crystal  space group  theory  bulk modulus [GPa]
FeAuSb4  P2/m  DFT-r2SCAN  76
monoclinic LiB2N2H11  P21/c, monoclinic  r2SCAN+rVV10  15
tetragonal RbNaO  P4/nmm, tetragonal  DFT-r2SCAN  40
trigonal SrZnO2 (strontium zincate)  P3121, trigonal  rigid-ion Morse (force field)  87
tetragonal HfTi2AlB  P4/mmm, tetragonal  BEEF-vdW  130
tetragonal WNiPt2  I4/mmm, tetragonal  DFT-r2SCAN  301
orthorhombic Ba2FeF6  Cmce, orthorhombic  r2SCAN+U  59
cubic AgGa4GeSb3  P-43m, cubic  r2SCAN+D4  60